formula; symmetry; system; functional; remark; result
cuprite (Cu2O); -; Cl-on-O substitution paired with a Cl-on-O substitution; DFT-HSE06; -; "total magnetic moment in charge state +2 0 μ_B; total magnetic moment in charge state +1 1 μ_B; total magnetic moment in charge state 0 0 μ_B; total magnetic moment in charge state -1 1 μ_B; total magnetic moment in charge state -2 0 μ_B"
Pr2TmCuS5; Cmc21; -; DFT-HSE06; 4f levels left out; calculated minimum direct band gap 1.05 eV
PtPd6Cr; No. 123; -; DFT-r2SCAN; -; "shear modulus G 58.0 GPa; E-modulus 158 GPa; Poisson's ratio ν 0.36; density ρ 12.4 g/cm³; bulk modulus −V(∂P/∂V) 187 GPa; universal anisotropy index A^U 1.3"
Ag4Al7; C2/m; -; vdW-DF3-opt1; -; calculated VBM–CBM gap 0.00 eV
AlYSe3; No. 40; -; r²SCAN+rVV10; -; electron band mass 0.63 m0
ZrNi3Y4O14; No. 166; -; r²SCAN+U; -; "density ρ 5.66 g/cm³; formation energy ΔE_cp relative to the most competing phases 107 meV/atom"
TiIrIn; C2/m; -; DFT-r2SCAN; -; "magnitude of e²qQ/h at the In site 229 MHz; highest zero-field quadrupole resonance frequency of the In nuclei 37.9 MHz"
TlSn2Br5; I4/mcm; electrons; HSE06+SOC; -; "Seebeck coefficient S at T = 600 K and doping concentration 1e+18 cm⁻³ -573 uV/K; Seebeck coefficient S at T = 600 K and doping concentration 1e+19 cm⁻³ -376 uV/K; Seebeck coefficient S at T = 600 K and doping concentration 1e+20 cm⁻³ -188 uV/K; Seebeck coefficient S at T = 600 K and doping concentration 1e+21 cm⁻³ -77 uV/K"
ZnCd2MgTe4; No. 38; -; DFT-r2SCAN; -; electron band mass 0.12 m0
KMgGaF6; Imma; -; DFT-r2SCAN; -; "number of 3p electrons per potassium atom in filled states 6.0; barycentre of the filled part of the K 3p band referenced to the valence band edge E_v -10.31 eV; number of 4s electrons per gallium atom in filled states 0.4; barycentre of the filled part of the Ga 4s band referenced to the valence band edge E_v -5.36 eV; number of 4p electrons per gallium atom in filled states 0.6; barycentre of the filled part of the Ga 4p band referenced to the valence band edge E_v -3.23 eV"
ZnYRbCl6; No. 163; -; r²SCAN+rVV10; -; ΔE_f -2.18 eV per atom
RbAuPSeS2; C2/m; -; r²SCAN+rVV10; -; "E_hull 2 meV/atom; atomization energy per atom 3.50 eV per atom; density ρ 4.90 g/cm³; SOC-corrected formation energy -0.651 eV per atom"
Sr2AgAu3Ge4; P-4m2; -; DFT-r2SCAN; -; "hyperbolic bandwidth 0.00 eV; average interband contribution to Im(ε) in the 800–2500 nm range 32"
Ni9Y2Sr; No. 166; -; DFT-r2SCAN; -; "shear modulus G 52.3 GPa; E-modulus 138 GPa; Poisson's ratio ν 0.32; density ρ 7.57 g/cm³; bulk modulus −V(∂P/∂V) 129 GPa; universal anisotropy index A^U 0.37"
TiBaTeO6; No. 149; -; DFT-r2SCAN; -; electron band mass 0.96 m0
PdIr2Y3; No. 123; -; DFT-r2SCAN; -; magnitude of the Ir spin magnetic moment with spin-orbit coupling 0.22 μ_B
Pu2Fr2O7; No. 12; -; DFT-r2SCAN; -; "magnitude of the Pu spin magnetic moment with spin-orbit coupling 1.63 μ_B; net spin moment μ_S from a spin-orbit calculation 3.81 μB per formula unit"
WN2; No. 227; O-on-N substitution, chemical potentials set by the host's decomposition products; r²SCAN with HSE06 band edges; further charges may be stable; "defect formation energy ΔH_D,q (q = +1, E_F = E_V) -1.31 eV; defect formation energy ΔH_D,q (q = 0, E_F = E_V) 0.06 eV"
VMoIr6; P-6m2; -; DFT-r2SCAN; -; "number of 3d electrons per vanadium atom in filled states 3.8; occupied V 3d band center relative to the Fermi level -2.65 eV; number of 4d electrons per molybdenum atom in filled states 5.2; occupied Mo 4d band center relative to the Fermi level -3.80 eV; number of 5d electrons per iridium atom in filled states 7.8; occupied Ir 5d band center relative to the Fermi level -4.02 eV"
NbCrBa2O6; No. 225; -; PBEsol+DMFT; not the ground state; calculated VBM–CBM gap 2.72 eV
AlCa3P3; No. 176; Ti-on-Al substitution; r²SCAN, against HSE06's band edges; -; "depth of the donor charge transition level from the CBM 1.39 eV; depth of the deepest CTL from the closest band edge 0.60 eV"
Ta2CdBa3O9; No. 164; antisite Cd on the Ba sublattice, at (0, 0, 0), Wyckoff 1a; r²SCAN with HSE06 band edges; -; "number of unpaired electrons in the +2 charge state 0.00; number of unpaired electrons in the 0 charge state 0.00; number of unpaired electrons in the -1 charge state 1; number of unpaired electrons in the -2 charge state 0.00"
SnSe2; No. 122; -; r²SCAN+rVV10; -; "bandgap pressure coefficient α_P -131 meV/GPa; calculated dE_g/d ln V 2.18 eV; calculated V(∂E_g^dir/∂V) 2.18 eV; bulk modulus −V(∂P/∂V) 16.6 GPa"
WCaON2; No. 1; -; DFT-r2SCAN; -; "number of 5d electrons per tungsten atom in filled states 3.4; barycentre of the filled part of the W 5d band referenced to the valence band edge E_v -4.58 eV; number of 2p electrons per oxygen atom in filled states 5.1; barycentre of the filled part of the O 2p band referenced to the valence band edge E_v -3.61 eV; number of 2p electrons per nitrogen atom in filled states 4.2; barycentre of the filled part of the N 2p band referenced to the valence band edge E_v -3.06 eV"